Computed values

compound, space group, system, lab value, theory, remark, result
tungsten dinitride, "P6422, #181", -, -, r²SCAN, -, average LO phonon energy 133 meV
Sr2AgHfS5, "Cmc21, #36", -, -, r²SCAN, -, modulus of rigidity (G) 24.0 GPa; elastic modulus 62.2 GPa; lateral contraction ratio ν 0.30; density 4.96 g/cm3; K 49.8 GPa; universal anisotropy factor A_U 0.45
AgAuSiSe3, P21/c, -, -, phonons at Γ and the response to a field (r²SCAN+rVV10), -, low-frequency dielectric constant used as input to AMSET 8.9; effective polar-mode energy E_po 12 meV
YTiIrO6, "C2/c, #15", -, -, r²SCAN, -, abs(m_spin) on Ir (SOC) 0.73 μ_B
In2SiS3, P-1, -, -, r²SCAN+rVV10, -, E_form -0.57 eV atom⁻¹
Pt4Au, "C2/m, #12", -, -, PET-OMat-S (machine-learned potential), -, E_form 0.01 eV atom⁻¹
CaZr2Pd3, "P4/mmm, #123", -, -, r²SCAN, -, main component V_zz of the EFG tensor at Ca -2.97 ×10²¹ V/m²; Ca quadrupolar asymmetry parameter η_Q 0.00; Ca quadrupolar coupling constant C_Q (absolute value) 2.93 MHz; position of the highest-frequency peak in the calcium NQR spectrum 0.628 MHz; main component V_zz of the EFG tensor at Zr 2.46 ×10²¹ V/m²; Zr quadrupolar asymmetry parameter η_Q 0.00
KrF3, "P21/c, #14", -, -, HSE06+D3, -, computed bandgap 4.72 eV
tetragonal CoPt(001) on a double perovskite Ca3WO6(010) substrate, -, -, -, r²SCAN+rVV10 with HSE06 band edges, this method failed a lab check: a barrier's change between two metals on one substrate, n-type barrier height 0.78 eV; p-type barrier height 3.84 eV
TaCuAu4, P4/mmm, -, -, r²SCAN, -, ρλ product along the least favorable axis 17.2 ×10⁻¹⁶ Ω m²
Ni5Ir2Ga, "Fmmm, #69", -, -, r²SCAN, -, shortest Ni–Ir distance 2.50 angstrom; shortest Ni–Ni bond length 2.53 angstrom; shortest Ni–Ga distance 2.56 angstrom
SrAu2O4, I41/a, -, -, r²SCAN, -, linear strain along a (%) per 1% increase in volume 0.44; relative change in cell parameter c (%) for a relative volume change of 1% 0.13
RbCdIrBr6, "P312, #149", -, -, LDA, -, mean atomic volume 31.9 Å3/atom
SrLaNi10, "Pmmm, #47", -, -, r²SCAN, -, spontaneous magnetization 0.29 T; Fermi-level spin polarization -61 %
Pd5Ni, C2/m, on the lattice of Pd5Au, -, HSE06, -, computed bandgap 0.00 eV
Ag2InGaSe2Te2, "C2, #5", +1% biaxial strain in the (001) plane, -, PBEsol, -, frequency of the lowest Γ-point optical mode (negative values denote imaginary frequencies) 26.41 cm-1
Na3CaFe2(PO4)3, "R-3c, #167", -, -, r²SCAN+U, -, E_form -2.49 eV atom⁻¹
(10-10) V6C2N surface, "P-31m, #162", terminated by V2C over V2C, -, r²SCAN, -, electron work function 3.49 eV
goethite (iron oxyhydroxide), "Pnma, #62", -, "refractive index 2.39 (goethite (α), at 589 nm, anisotropic crystal), refractive index 2.393 (goethite, at 589 nm)", r²SCAN+U shifted to the HSE06 gap, -, n_a(589 nm) 2.15; b-axis refractive index at 589 nm 2.19; refractive index n in the crystallographic c direction at λ = 589 nm 2.16
LiNO3·3H2O, "Cmcm, #63", -, -, r²SCAN+rVV10, -, CBM effective mass 3.50 m_0
K4Pa3NpSe8, "R-3m, #166", -, -, r²SCAN+rVV10, -, average Bader volume of K 21.0 Å^3; average Bader volume of Pa 23.1 Å^3; average Bader volume of Np 22.1 Å^3; average Bader volume of Se 36.6 Å^3
Zn2Cd4Te5Se, "Cm, #8", -, -, PET-MAD-S 1.6 (machine-learned potential), -, E_form -0.60 eV atom⁻¹
Hf2ZrSe6, "C2/m, #12", conduction electrons, -, r²SCAN with spin–orbit coupling, "The undoped crystal's own electrons and holes change the coefficient by 10 μV/K or more up to 10¹⁸ per cm³ at 600 K and up to 10¹⁹ at 900 K, and the second set's often at heavier doping and lower temperature too. Those values hang on the gap, and on giving electrons and holes the same relaxation time. r2SCAN usually makes a gap too narrow. HSE06 gives these bands a gap of 0.77 eV", thermopower S with 1e+18 carriers/cm³ at 300 K -535 μV K⁻¹; thermopower S with 1e+19 carriers/cm³ at 300 K -340 μV K⁻¹; thermopower S with 1e+20 carriers/cm³ at 300 K -160 μV K⁻¹; thermopower S with 1e+21 carriers/cm³ at 300 K -42 μV K⁻¹
Li5La5Si4N12, P-4b2, "Tb on La's site, site 8i at 0.12 0.88 0.27, in the growth that favours it most", -, r²SCAN with HSE06 band edges, -, formation energy at the VBM for charge state 0 0.24 eV